tetragonal Ga₃CuSb₂Te₂ [P4̄m2] by DFT (PBEsol) → unit cell volume (Z = 1) 221.5 Å³, volume per atom 27.68 Å³
rhombohedral RhLa₂I₂ [R3̄m] by DFT (PBE) → unit cell volume (hexagonal axes) 570.9 Å³, number of formula units Z 3
AsPTe3 [C2/m] by rVV10 → unit cell volume 569.2 Å³, number of atoms in the cell 20
Pt7Cu [Fm-3m] by rMS-RPBEl → unit cell volume (32 atoms) 466.4 Å³
tetragonal AgPt₂Mo [P4/mmm] by EAM (force field) → unit cell volume 62.71 Å³, number of formula units Z 1
MgCd2Se2Te [Imm2] by HSE06 hybrid DFT → unit cell volume 362.9 Å³, number of atoms in the cell 12
tetragonal AlIrRuTi [P4mm] by r2SCAN meta-GGA → unit cell volume (4 atoms) 56.02 Å³
PdNiSi2 [P21] by DFT (PBEsol) → unit cell volume 101.0 Å³, number of formula units Z 2, volume per atom 12.63 Å³
YCoGa5 [P4/mmm] by r2SCAN meta-GGA → unit cell volume (Z = 1) 118.5 Å³
AgHgAlTe3 [Cm] by DFT (PBEsol) → unit cell volume 377.0 Å³, number of atoms in the cell 12
orthorhombic I [Cmcm] by rev-vdW-DF2 → unit cell volume 329.8 Å³, number of atoms in the cell 8
monoclinic ScSeF [C2/m] by HSE06+D3 → unit cell volume 214.4 Å³, number of formula units Z 4
Cu3Au-type SnNi₃ by HSE06 hybrid DFT → unit cell volume 49.98 Å³, number of formula units Z 1
Tl3VSe4 [I-43m] by DFT (PBEsol) → unit cell volume (16 atoms) 449.4 Å³, volume per atom 28.09 Å³
NaO [P63/mmc] by DFT (PBE) → unit cell volume 67.06 Å³, number of atoms in the cell 4
KAg2BN2 [I4/mmm] by DFT-LDA → unit cell volume 167.7 Å³, number of atoms in the cell 12, volume per atom 13.98 Å³